Calculated properties

DFT (r2SCAN) predicts that SrIrCuSi2 (space group I-4m2) has a volume-normalized absorption cross section of a small nanosphere in water (400–700 nm) of 25 μm²/μm³ and a volume-normalized absorption cross section of a small nanosphere in water (700–1350 nm) of 6.6 μm²/μm³. DFT (r2SCAN) gives LaMgIrGe2 (space group I-4m2) a volume-normalized absorption cross section of a small nanosphere in water (400–700 nm) of 16 μm²/μm³ and a volume-normalized absorption cross section of a small nanosphere in water (700–1350 nm) of 6.6 μm²/μm³. DFT (r2SCAN) predicts that La2Cu2Ge3 (space group Cmcm) has a volume-normalized absorption cross section of a small nanosphere in water (400–700 nm) of 12 μm²/μm³ and a volume-normalized absorption cross section of a small nanosphere in water (700–1350 nm) of 4.8 μm²/μm³. DFT (r2SCAN) predicts that Sc6GaS5 (space group C2/m) has a volume-normalized absorption cross section of a small nanosphere in water (400–700 nm) of 29 μm²/μm³ and a volume-normalized absorption cross section of a small nanosphere in water (700–1350 nm) of 12 μm²/μm³.